Calculated properties

According to PBE, PbSnSe2 [R-3m] has a cell volume V (hexagonal axes, Z = 3) of 346.2 Å³.
At the r2SCAN level, Nb3SnS6 [P6322] shows a cell volume V (20 atoms) of 425.3 Å³ and a volume per atom of 21.27 Å³.
At the r2SCAN level, Nb6AuAl [Pm-3] shows a cell volume V of 140.8 Å³ and a number of formula units Z of 1.
At the SevenNet-0 (machine-learned potential) level, GaAl3N4 [Cc] shows a cell volume V of 348.3 Å³ and a number of atoms in the cell of 32.